DFT results

CaAg(SeO3)2 [C2/c] by r²SCAN => cell volume (Z = 4) 601.2 Å³
RuCuZn2 [R-3m] by SevenNet-l3i5 (machine-learned potential) => unit cell volume (hexagonal axes) 166.0 Å³, number of atoms in the cell 12, volume per atom 13.83 Å³
Ti6InSb2 [P-62m, No. 189] by r²SCAN => volume of the unit cell (Z = 1) 171.1 Å³, volume per atom 19.01 Å³
Pb3SSeTe [P3m1, No. 156] by r²SCAN+rVV10 => volume of the unit cell (6 atoms) 177.7 Å³
alpha-LiAlO2 by PET-OMat-S+D3(BJ) (machine-learned potential) => volume of the unit cell (hexagonal axes) 95.38 Å³, number of formula units Z 3
zinc-blende GaN by GGA-PBEsol => unit cell volume (Z = 4) 90.92 Å³
YbCd6 [I23, No. 197] by revPBE => volume of the unit cell 4116 Å³, number of atoms in the cell 168, volume per atom 24.50 Å³
TiPd2Pt [Amm2, No. 38] by r²SCAN => unit-cell volume (Z = 4) 237.8 Å³
Mo3Bi [Pm-3n] by PET-OMAD-S (machine-learned potential) => cell volume 135.3 Å³, number of formula units Z 2
S [P3221, No. 154] by PBE+D3(BJ) => conventional cell volume (3 atoms) 70.23 Å³
Ti6TaMoGe4 [C2/m] by HSE => conventional cell volume 374.9 Å³, number of atoms in the cell 24
TaAg2 [Immm, No. 71] by HSE => unit cell volume (Z = 2) 102.9 Å³, volume per atom 17.16 Å³
In2TiF6 [C2/m, No. 12] by r²SCAN+U+rVV10 => conventional cell volume (18 atoms) 304.0 Å³, volume per atom 16.89 Å³
PdPt5NiSn [Pmmm, No. 47] by SOGGA => cell volume V (Z = 1) 118.2 Å³
MgIr6Si4 [P-6m2, No. 187] by r²SCAN => unit-cell volume (Z = 1) 158.0 Å³
dolomite CaMgC2O6 [R-3] by PBE+D3 => unit cell volume (hexagonal axes) 331.5 Å³, number of formula units Z 3
ScCuSi [P-62m, No. 189] by SevenNet-l3i5 (machine-learned potential) => unit-cell volume (Z = 3) 140.5 Å³
beta-LiAl [Fd-3m] by BLYP => cell volume (Z = 8) 264.8 Å³
NbNiSi [P63mc, No. 186] by DFT-LDA => unit cell volume 79.37 Å³, number of atoms in the cell 6
SrRh2P2 [P3221, No. 154] by r²SCAN => unit cell volume (15 atoms) 277.0 Å³
rutile SnO2 [P42/mnm] by GGA-PBE => cell volume 75.70 Å³, number of atoms in the cell 6, volume per atom 12.62 Å³
Pb3ZrNb2O9 [P4/mmm, No. 123] by rSCAN => volume of the conventional unit cell 206.6 Å³, number of atoms in the cell 15
ThPdSn [F-43m, No. 216] by SCAN => conventional cell volume (Z = 4) 306.8 Å³
GaTaO4 [I41md] by r²SCAN => unit cell volume (24 atoms) 260.4 Å³
Y2AlN3 [P63mc] by GGA-PBE => unit cell volume 190.5 Å³, number of formula units Z 2
Cd4S2TeSe [P-4m2] by GGA-PBEsol => unit cell volume (16 atoms) 445.2 Å³, volume per atom 27.83 Å³
Nb8Ir [I4/mmm, No. 139] by r²SCAN => unit cell volume 314.4 Å³, number of formula units Z 2
Sr16ZnCr7Sb8O48 [I4/m, No. 87] by r²SCAN+U => cell volume (Z = 2) 1963 Å³
Sn6Te4S5 [P1, No. 1] by rev-vdW-DF2 => unit cell volume 409.1 Å³, number of formula units Z 1, volume per atom 27.28 Å³
MgCd2Sc6Ga3 [C2/m, No. 12] by r²SCAN+SOC => unit cell volume 485.9 Å³, number of atoms in the cell 24, volume per atom 20.24 Å³
CaMnF5 [C2/c, No. 15] by r²SCAN+rVV10 => volume of the conventional unit cell 399.8 Å³, number of formula units Z 4
ZrNbCGe [P-3m1, No. 164] by SG4 => unit cell volume (Z = 2) 120.2 Å³